AM05 run on Mn3NiN (space group P-4m2) finished: net magnetic moment μ = 0.0 μ_B/atom
DFT (r2SCAN) run on InMnVF₆ (space group P312) finished: net magnetic moment μ = 0.8 μ_B/atom
r²SCAN with HSE06's shift run on amorphous germanium-arsenic-selenium-sulfur (30 at.% Ge, 13 at.% As, 26 at.% Se and 31 at.% S) (remark: a learned potential made the glass) finished: real part of the refractive index at 1550 nm = 2.596
DFT (r2SCAN) run on CuScF₅ (space group C2/c) (remark: without LO-TO splitting) finished: highest optical phonon frequency at Γ = 599 1/cm